Computed values

G0W0@r2SCAN predicts that Na3MoO4Cl [P4/nmm, #129] (single point on the r2SCAN geometry) has a calculated least direct gap of 7.51 eV. r2SCAN meta-GGA gives Sc2RuNi [P4/mmm, #123] (at 5 gigapascals) (remark: doubtful) a mean Fermi velocity of 4.160 10⁵ m/s.